Computed values

We ran the study of doping limits (r2SCAN+rVV10, against HSE06's band edges) on N2S3O2 in C2/c and found that its EF − EV at the p-type doping limit is -0.23 eV.
We ran r2SCAN on an isolated Cu impurity in Mn23C6 in Fm-3m (remark: it replaces Mn) and found that its heat of solution ΔH_sol at the solubility limit is -0.31 eV and its volume change of the host lattice is 0.2 Å³ per solute atom.